## Al6P5As (space group P3m1)
GFN1-xTB (tight binding) results
unit cell volume: 257.4 Å³
number of atoms in the cell: 12

## Ag₂Se (silver(I) selenide) (space group Fm3̄m)
r²SCAN results
cell volume V (Z = 4): 261.1 Å³

## Ba₃Hf₃Sb₂P₄ (space group P1̄)
SevenNet-l3i5 (machine-learned potential) results
unit cell volume: 327.0 Å³
number of formula units Z: 1

## FeCoIr2 (space group P4mm)
r²SCAN results
cell volume: 51.76 Å³
number of formula units Z: 1

## ordered Cd₀.₅Hg₀.₅Se₀.₅Te₀.₅ (space group R3m)
PBE results
unit cell volume (hexagonal axes, 12 atoms): 400.0 Å³

## C (space group Fd-3m)
LDA results
unit cell volume (8 atoms): 44.96 Å³

## GeSi₄C₄Sn (space group Imm2)
MACE-MPA-0 (machine-learned potential) results
cell volume V: 261.5 Å³
number of formula units Z: 2
volume per atom: 13.08 Å³

## ZnBe2N2 (space group R-3m)
r²SCAN results
conventional cell volume (hexagonal axes): 132.9 Å³
number of atoms in the cell: 15

## AgIn₅S₄Se₄ (space group P4̄2m)
PBEsol results
unit cell volume (14 atoms): 369.9 Å³

## ScGaYAlN₄ (space group Pm)
LDA results
unit-cell volume: 102.5 Å³
number of formula units Z: 1

## AgInTe₂ (silver indium ditelluride) (space group R3m)
MS0 results
cell volume V (hexagonal axes): 400.8 Å³
number of atoms in the cell: 12
volume per atom: 33.40 Å³

## KTmZrSe₄ (space group P2/c)
r2SCAN+rVV10 results
cell volume: 418.3 Å³
number of atoms in the cell: 14

## ScIn₃C₃ (space group P6₃/mmc)
PET-OMat-S (machine-learned potential) results
unit-cell volume: 220.6 Å³
number of formula units Z: 2

## Han purple (BaCuSi₂O₆) (space group I4/mmm)
r2SCAN+U results
unit cell volume (Z = 4): 556.0 Å³

## TiNi₂ (space group Cmcm)
HSE06 results
unit cell volume (12 atoms): 145.3 Å³

## TaS₂ (tantalum(IV) sulfide) (space group P2₁/m)
rev-vdW-DF2 results
unit cell volume: 231.8 Å³
number of atoms in the cell: 12

## Ba₃Ti₃O₈ (space group C2/m)
r²SCAN results
volume of the conventional unit cell: 391.2 Å³
number of formula units Z: 2

## Ba₂Cu₂NbF₁₂ (space group P1̄)
r2SCAN+U results
cell volume: 238.3 Å³
number of atoms in the cell: 17

## VNbWC₃ (space group I4mm)
r2SCAN+SOC results
unit cell volume (12 atoms): 123.6 Å³

## NbAl₂ (space group P6₂22)
PET-OMat-S (machine-learned potential) results
unit cell volume: 152.7 Å³
number of atoms in the cell: 9

## Ba₃WN₄ (space group Pbca)
r2SCAN+rVV10 results
cell volume V (Z = 8): 1358 Å³
volume per atom: 21.22 Å³

## Ta2Nb5Pt (space group I4/mmm)
r²SCAN results
unit-cell volume (16 atoms): 280.6 Å³

## KCo₂S₂ (space group I4/mmm)
r²SCAN results
volume of the conventional unit cell: 184.6 Å³
number of formula units Z: 2

## ZrAuCu (space group P6̄m2)
MS-PBEl results
unit-cell volume: 50.29 Å³
number of atoms in the cell: 3

## zinc-blende InP (space group F-43m)
LAK results
conventional cell volume: 213.5 Å³
number of formula units Z: 4

## Sr2CaRuO6 (space group I4/m)
r²SCAN results
cell volume V (Z = 2): 270.6 Å³

## NbCoGe (space group Pnma)
r²SCAN results
unit cell volume: 167.8 Å³
number of atoms in the cell: 12

## YAl2Si2 (space group P-3m1)
PBEsol results
unit-cell volume: 98.10 Å³
number of formula units Z: 1

## TaO₂ (tantalum(IV) oxide) (space group I4₁/a)
MACE-MPA-0 (machine-learned potential) results
volume of the conventional unit cell (Z = 32): 1148 Å³

## Ru₉Rh (space group P6̄m2)
PBEsol results
unit-cell volume (Z = 1): 133.3 Å³
volume per atom: 13.33 Å³

## Fr₃Cu₂Cl₆ (space group I4/mmm)
r2SCAN+rVV10 results
cell volume V: 664.4 Å³
number of formula units Z: 2

## ScMgPt (space group Pnma)
r²SCAN results
unit cell volume (Z = 4): 227.3 Å³